DFT results

Within DFT-r2SCAN, Y3Au4Sn2Si2 (space group Immm) is found to have a Sn 5p orbital occupancy per atom of 3.2, an EF-referenced center of mass of the occupied Sn 5p partial DOS of -3.35 eV, a Si 3p orbital occupancy per atom of 3.1 and an EF-referenced center of mass of the occupied Si 3p partial DOS of -3.71 eV. CrCs3F6 (space group C2/m, #12) was studied in r2SCAN+U, where its Cr magnetic moment equals 2.42 μB. Within r2SCAN's bands fitted to HSE06's (with spin-orbit coupling), AuKSe2 (space group P4/mbm, #127) is found to have an energy gap Eg of the band structure used, at the HSE06+SOC level of 1.60 eV. vacancy-ordered double perovskite cesium platinum iodide was studied in r2SCAN+SOC (remark: The undoped crystal's own electrons and holes change the coefficient by 10 μV/K or more up to 10¹⁹ per cm³ at 600 K and up to 10²⁰ at 900 K, and the second set's often at heavier doping and lower temperature too. Those values, of which some even have their sign reversed, hang on the gap, and on giving electrons and holes the same relaxation time. r2SCAN usually makes a gap too narrow. HSE06 gives these bands a gap of 1.04 eV), where its intrinsic thermopower at room temperature equals -441 μV K⁻¹, its intrinsic thermopower at 600 K equals -268 μV K⁻¹ and its intrinsic thermopower at 900 K equals -205 μV K⁻¹.